DFT results

CdHg3STe3 (space group Amm2)
functional: r2SCAN
volume of the conventional unit cell: 527.2 Å³
number of formula units Z: 2

Cu3S5SeY3 (space group P31m)
functional: SOGGA
unit cell volume (Z = 1): 266.3 Å³
volume per atom: 22.19 Å³

K3Li3MgI8 (space group R-3m)
functional: r²SCAN+rVV10
unit-cell volume (hexagonal axes, 45 atoms): 1589 Å³

Fe2O (space group P-3m1)
functional: SevenNet-l3i5 (machine-learned potential)
unit cell volume: 41.11 Å³
number of atoms in the cell: 3
volume per atom: 13.70 Å³

CoFe4In2 (space group R-3m)
functional: LDA
unit-cell volume (hexagonal axes): 268.9 Å³
number of atoms in the cell: 21

CoGaHf4 (space group P4/mcc)
functional: r2SCAN
cell volume V (12 atoms): 225.6 Å³

O6Se2Sn (space group P2_1/c)
functional: PBEsol+D3(BJ)
unit cell volume: 260.4 Å³
number of atoms in the cell: 18

CoNi3Si4 (space group Pm)
functional: PBE
unit cell volume: 96.78 Å³
number of formula units Z: 1

Ga2NpSi (space group Cmcm)
functional: r2SCAN
cell volume V (Z = 4): 301.1 Å³

Y2CoRuO6 (space group P21/c)
functional: r²SCAN+U
unit cell volume: 228.6 Å³
number of formula units Z: 2

Li4AgAu3S4 (space group C2/m)
functional: r2SCAN
unit cell volume: 459.4 Å³
number of formula units Z: 2
volume per atom: 19.14 Å³

In3SnBi (space group P21/m)
functional: SevenNet-l3i5 (machine-learned potential)
cell volume: 292.8 Å³
number of atoms in the cell: 10